First-principles data

When Au2Ca2Sn [Immm] is calculated with r2SCAN, the calculated band gap with spin-orbit coupling is 0.00 eV.
We ran r2SCAN on HfTi4Se8 [R-3m] and found that its states at the Fermi level is 0.43 per eV per atom.